| Formula | Case | Functional | E$_{bind}$ (C$_{Al}^{+}$ + Ge$_{Al}^{+}$ -> (C$_{Al}$–Ge$_{Al}$)$^{2+}$, isolated defects minus complex) [eV] | E$_{bind}$ (C$_{Al}^{0}$ + Ge$_{Al}^{+}$ -> (C$_{Al}$–Ge$_{Al}$)$^{+}$, isolated defects minus complex) [eV] | E$_{bind}$ (C$_{Al}^{-}$ + Ge$_{Al}^{+}$ -> (C$_{Al}$–Ge$_{Al}$)$^{0}$, isolated defects minus complex) [eV] |
|---|---|---|---|---|---|
| corundum (aluminium oxide) | nearest-neighbor C$_{Al}$–Ge$_{Al}$ pair | r2SCAN meta-GGA | 0.48 | 0.80 | 1.10 |